DFT results

compound	symmetry	case	method	surface energy γ [J m-2]
AuIn3	#59	(100) slab, 10.4 Å thick layer	DFT-PBEsol	0.66
In6Sn7	#166	(10-11) slab	RPBE	0.22
CuGeO3	P21/c	(100) surface, ending in half a plane of O over half a plane of Ge, half a plane of O and O	DFT (r2SCAN)	0.62
L12 LaPd3	Pm-3m	(111) surface, ending in LaPd3 over LaPd3	DFT (r2SCAN)	1.22